At the r2SCAN level, Zn2Fe3N3 [P63/mmc, #194] shows a unit cell volume of 197.1 Å³ and a number of formula units Z of 2. At the PET-MAD-S 1.6 (machine-learned potential) level, Be2Zn2Se3Te [R3m, #160] shows a unit-cell volume (hexagonal axes, 24 atoms) of 511.0 Å³.